AsPtSb in P213, cubic by r2SCAN shifted to the HSE06 gap => refractive index at long wavelengths 5.11, electronic permittivity 26.1, refractive index at 589 nm 5.42, onset of direct absorption at 1 per μm 0.80 eV, calculated onset above band gap 0.45 eV, onset of direct absorption at 10 per μm 1.11 eV
C16H18OS in P-1 by r2SCAN+rVV10 shifted to the HSE06 gap => refractive index at long wavelengths 1.76, electronic permittivity 3.10, refractive index at 589 nm 1.79, birefringence at long wavelengths 0.150, birefringence at 589 nm 0.168, Abbe number 31
PbSe in Cmcm by r2SCAN shifted to the HSE06 gap+SOC => refractive index at long wavelengths 4.20, electronic permittivity 17.6, refractive index at 589 nm 4.59, birefringence at long wavelengths 0.966, birefringence at 589 nm 0.625, onset of direct absorption at 1 per μm 0.91 eV [expt.: PbSe (Fm-3m): refractive index 4.65 (at 1240 nm), electronic permittivity 25]
C8H2Ag5N5O9 in P-1, triclinic by r2SCAN+rVV10 shifted to the HSE06 gap => refractive index at long wavelengths 2.11, electronic permittivity 4.44, refractive index at 589 nm 2.24, birefringence at long wavelengths 0.491, birefringence at 589 nm 0.627, Abbe number 8.9
ZrSeSBr2 in P-1 by r2SCAN+rVV10 shifted to the HSE06 gap => refractive index at long wavelengths 2.36, electronic permittivity 5.58, refractive index at 589 nm 2.55, birefringence at long wavelengths 0.071, birefringence at 589 nm 0.097, onset of direct absorption at 1 per μm 2.31 eV
Cs4ReO5 in I4 by r2SCAN+rVV10 shifted to the HSE06 gap => refractive index at long wavelengths 1.93, electronic permittivity 3.71, refractive index at 589 nm 2.33, birefringence at long wavelengths 0.121, birefringence at 589 nm 0.542, onset of direct absorption at 1 per μm 2.02 eV
BiClO2Zn in P21/m, monoclinic by r2SCAN+rVV10 shifted to the HSE06 gap => refractive index at long wavelengths 2.04, electronic permittivity 4.18, refractive index at 589 nm 2.10, birefringence at long wavelengths 0.046, birefringence at 589 nm 0.052, Abbe number 27
O4TaW in Cmmm, orthorhombic by r2SCAN+U shifted to the HSE06 gap => refractive index at long wavelengths 2.52, electronic permittivity 6.37, refractive index at 589 nm 3.11, birefringence at long wavelengths 0.397, birefringence at 589 nm 0.961, onset of direct absorption at 1 per μm 2.05 eV
NpO6Te in R-3, rhombohedral by r2SCAN shifted to the HSE06 gap => refractive index at long wavelengths 2.18, electronic permittivity 4.75, refractive index at 589 nm 2.28, birefringence at long wavelengths 0.008, birefringence at 589 nm 0.006, Abbe number 16
AgO5SeTl in C2/c, monoclinic by r2SCAN shifted to the HSE06 gap => refractive index at long wavelengths 2.00, electronic permittivity 4.00, refractive index at 589 nm 2.14, birefringence at long wavelengths 0.164, birefringence at 589 nm 0.359, onset of direct absorption at 1 per μm 2.13 eV
Ba5Hf2N6 in P-1, triclinic by r2SCAN shifted to the HSE06 gap => refractive index at long wavelengths 2.45, electronic permittivity 5.98, refractive index at 589 nm 2.64, birefringence at long wavelengths 0.079, birefringence at 589 nm 0.109, onset of direct absorption at 1 per μm 2.67 eV
GeTe2O6 in C2/c by r2SCAN shifted to the HSE06 gap => refractive index at long wavelengths 1.73, electronic permittivity 2.98, refractive index at 589 nm 1.76, birefringence at long wavelengths 0.151, birefringence at 589 nm 0.165, Abbe number 28
C6H12N2O6P2Zn2 in P21/c, monoclinic by r2SCAN+rVV10 shifted to the HSE06 gap => refractive index at long wavelengths 1.66, electronic permittivity 2.74, refractive index at 589 nm 1.67, birefringence at long wavelengths 0.017, birefringence at 589 nm 0.017, Abbe number 66
C10H14Br2ClN in P-1, triclinic by r2SCAN+rVV10 shifted to the HSE06 gap => refractive index at long wavelengths 1.77, electronic permittivity 3.12, refractive index at 589 nm 1.80, birefringence at long wavelengths 0.276, birefringence at 589 nm 0.309, Abbe number 28
Au2F12Mg in C2/c, monoclinic by r2SCAN shifted to the HSE06 gap => refractive index at long wavelengths 1.76, electronic permittivity 3.10, refractive index at 589 nm 1.80, birefringence at long wavelengths 0.010, birefringence at 589 nm 0.009, Abbe number 25
tetragonal AuCl3Cs perovskite in I4/mmm, tetragonal by r2SCAN+rVV10 shifted to the HSE06 gap => refractive index at long wavelengths 2.93, electronic permittivity 8.58, birefringence at long wavelengths 1.365, birefringence at 589 nm 0.314, onset of direct absorption at 1 per μm 1.03 eV, calculated onset above band gap 0.04 eV
CsZn2In2F7 in R32 by r2SCAN shifted to the HSE06 gap => refractive index at long wavelengths 1.79, electronic permittivity 3.19, refractive index at 589 nm 1.91, birefringence at long wavelengths 0.187, birefringence at 589 nm 0.297, onset of direct absorption at 1 per μm 3.00 eV
GeORbS2Tl in C2/m, monoclinic by r2SCAN+rVV10 shifted to the HSE06 gap => refractive index at long wavelengths 2.15, electronic permittivity 4.63, refractive index at 589 nm 2.26, birefringence at long wavelengths 0.159, birefringence at 589 nm 0.171, Abbe number 14
FrMnSe2 in C2/c, monoclinic by r2SCAN+rVV10 shifted to the HSE06 gap => refractive index at long wavelengths 2.44, electronic permittivity 5.95, refractive index at 589 nm 2.56, birefringence at long wavelengths 0.539, birefringence at 589 nm 0.750, onset of direct absorption at 1 per μm 1.21 eV
ordered In0.5Al0.5As in R3m, rhombohedral by r2SCAN+rVV10 shifted to the HSE06 gap => refractive index at long wavelengths 3.07, electronic permittivity 9.45, refractive index at 589 nm 3.49, birefringence at long wavelengths 0.034, birefringence at 589 nm 0.110, onset of direct absorption at 1 per μm 1.49 eV
C12H18N4O6U in P-1 by r2SCAN+rVV10 shifted to the HSE06 gap => refractive index at long wavelengths 1.68, electronic permittivity 2.83, refractive index at 589 nm 1.71, birefringence at long wavelengths 0.149, birefringence at 589 nm 0.159, Abbe number 35
Br2Na5S4Sb in Amm2, orthorhombic by r2SCAN+rVV10 shifted to the HSE06 gap => refractive index at long wavelengths 1.88, electronic permittivity 3.53, refractive index at 589 nm 1.94, birefringence at long wavelengths 0.041, birefringence at 589 nm 0.052, Abbe number 18
Ag2PdF5 in Immm by r2SCAN shifted to the HSE06 gap => refractive index at long wavelengths 2.16, electronic permittivity 4.65, refractive index at 589 nm 2.51, birefringence at long wavelengths 0.792, birefringence at 589 nm 1.469, onset of direct absorption at 1 per μm 2.76 eV
Ba4Cl6O in P63mc, hexagonal by r2SCAN+rVV10 shifted to the HSE06 gap => refractive index at long wavelengths 1.75, electronic permittivity 3.05, refractive index at 589 nm 1.77, birefringence at long wavelengths 0.002, birefringence at 589 nm 0.002, Abbe number 46